First-principles data

At the HSE06 level, VZr2Ba3O9 (#12) shows a maximum magnitude of the atomic-sphere moment μ(V) of 0.79 Bohr magnetons.
At the r2SCAN+D3(BJ) level, Sb4Se3 (#62) shows a formation energy from the elements of -0.1 eV/atom.